Calculated properties

Calculations on trigonal VHf4C3P2 (space group P-3m1) (double counting: fixed, bands: r2scan, kelvin: 600) with r2SCAN+DMFT at 600 K with a fixed double counting yield a magnetic-ion share of the DMFT DOS at the gap edge where that share is smaller (0 if gapless or if a wide band sets the gap) of 0.00 %.
Calculations on orthorhombic FeTaGe (space group Pnma) with r2SCAN+DMFT at 600 K with a fixed double counting yield a magnetic-ion share of the DMFT DOS at the gap edge where that share is smaller (0 if gapless or if a wide band sets the gap) of 0.00 %.
Calculations on tetragonal Ga4ZnMn5 (space group P4/mmm) (j: 0.38, double counting: fixed, bands: pbesol, kelvin: 600) with PBEsol+DMFT at 600 K with J = 0.38 eV and a fixed double counting yield a magnetic-ion share of the DMFT DOS at the gap edge where that share is smaller (0 if gapless or if a wide band sets the gap) of 0.00 %.
Calculations on orthorhombic Fe3MnB2 (space group Amm2) with PBEsol+DMFT at 600 K with a fixed double counting yield a magnetic-ion share of the DMFT DOS at the gap edge where that share is smaller (0 if gapless or if a wide band sets the gap) of 0.00 %.
Calculations on CaNbO3 (space group Pnma) (double counting: following, bands: pbesol, kelvin: 600) with PBEsol+DMFT at 600 K yield a magnetic-ion share of the DMFT DOS at the gap edge where that share is smaller (0 if gapless or if a wide band sets the gap) of 0.00 %.
Calculations on Nb4Mn6ZnAl (space group P-3m1) (double counting: fixed, bands: r2scan, kelvin: 600) with r2SCAN+DMFT at 600 K with a fixed double counting yield a magnetic-ion share of the DMFT DOS at the gap edge where that share is smaller (0 if gapless or if a wide band sets the gap) of 0.00 %.
Calculations on SrRhO3 (space group Pnma) with r2SCAN+DMFT at 600 K yield a magnetic-ion share of the DMFT DOS at the gap edge where that share is smaller (0 if gapless or if a wide band sets the gap) of 0.00 %.
With r2SCAN+DMFT at 600 K with J = 0.1 eV, we obtain for cubic Mo6La4O19 (space group I23) (j: 0.1, double counting: following, bands: r2scan, kelvin: 600) a magnetic-ion share of the DMFT DOS at the gap edge where that share is smaller (0 if gapless or if a wide band sets the gap) of 0.00 %.
With r2SCAN+DMFT at 600 K with a fixed double counting, we obtain for beta-Nb2C (space group P-31m) a magnetic-ion share of the DMFT DOS at the gap edge where that share is smaller (0 if gapless or if a wide band sets the gap) of 0.00 %.
Calculations on tetragonal Ga2FeSe4 (space group P-42m) (double counting: following, bands: r2scan, kelvin: 600) with r2SCAN+DMFT at 600 K yield a magnetic-ion share of the DMFT DOS at the gap edge where that share is smaller (0 if gapless or if a wide band sets the gap) of 0.00 %.
With r2SCAN+DMFT at 600 K with a fixed double counting, we obtain for orthorhombic Al3Mn4Hf2C3 (space group Cmcm) (double counting: fixed, bands: r2scan, kelvin: 600) a magnetic-ion share of the DMFT DOS at the gap edge where that share is smaller (0 if gapless or if a wide band sets the gap) of 0.00 %.
With PBEsol+DMFT at 600 K with a fixed double counting, we obtain for monoclinic VNb2Se6S3 (space group P2_1/m) (double counting: fixed, bands: pbesol, kelvin: 600) a magnetic-ion share of the DMFT DOS at the gap edge where that share is smaller (0 if gapless or if a wide band sets the gap) of 0.00 %.
With PBEsol+DMFT at 600 K, we obtain for monoclinic Mn5NdSr4O15 (space group C2/m) (remark: 4f levels left out; 4f moments left out) a magnetic-ion share of the DMFT DOS at the gap edge where that share is smaller (0 if gapless or if a wide band sets the gap) of 0.00 % and a mean persistent Mn moment (DMFT) of 3.10 Bohr magnetons.
With PBEsol+DMFT at 600 K with a fixed double counting, we obtain for monoclinic Ti2Te3 (space group C2/m) (double counting: fixed, bands: pbesol, kelvin: 600) a magnetic-ion share of the DMFT DOS at the gap edge where that share is smaller (0 if gapless or if a wide band sets the gap) of 0.00 %.
Calculations on monoclinic NbCuTe2 (space group P2_1/m) with PBEsol+DMFT at 600 K with a fixed double counting yield a magnetic-ion share of the DMFT DOS at the gap edge where that share is smaller (0 if gapless or if a wide band sets the gap) of 0.00 %.
With PBEsol+DMFT at 600 K with no U on the anions, we obtain for SrTcO3 (space group Pm-3m) (double counting: following, bands: pbesol, kelvin: 600) a magnetic-ion share of the DMFT DOS at the gap edge where that share is smaller (0 if gapless or if a wide band sets the gap) of 0.00 %.
With PBEsol+DMFT at 600 K with a fixed double counting, we obtain for monoclinic Ti8Ni2SrKN12 (space group C2/m) (double counting: fixed, bands: pbesol, kelvin: 600) a magnetic-ion share of the DMFT DOS at the gap edge where that share is smaller (0 if gapless or if a wide band sets the gap) of 0.00 %.
With PBEsol+DMFT at 600 K with a fixed double counting, we obtain for orthorhombic CrNi2S4 (space group Imma) a magnetic-ion share of the DMFT DOS at the gap edge where that share is smaller (0 if gapless or if a wide band sets the gap) of 0.00 %.
Calculations on NbMn2 (space group P63/mmc) (j: 0.9, double counting: fixed, bands: r2scan, kelvin: 600) with r2SCAN+DMFT at 600 K with J = 0.9 eV and a fixed double counting yield a magnetic-ion share of the DMFT DOS at the gap edge where that share is smaller (0 if gapless or if a wide band sets the gap) of 0.00 %.
Calculations on hexagonal Ga3IrDy2 (space group P6_3/mmc) with PBEsol+DMFT at 600 K with a fixed double counting (remark: 4f levels left out) yield a magnetic-ion share of the DMFT DOS at the gap edge where that share is smaller (0 if gapless or if a wide band sets the gap) of 0.00 %.
With PBEsol+DMFT at 600 K, we obtain for tetragonal VScN2 (space group I4_1/amd) a magnetic-ion share of the DMFT DOS at the gap edge where that share is smaller (0 if gapless or if a wide band sets the gap) of 0.00 %.
With r2SCAN+DMFT at 600 K, we obtain for orthorhombic ReSrO4 (space group Pbcn) (double counting: following, bands: r2scan, kelvin: 600) a magnetic-ion share of the DMFT DOS at the gap edge where that share is smaller (0 if gapless or if a wide band sets the gap) of 65 %.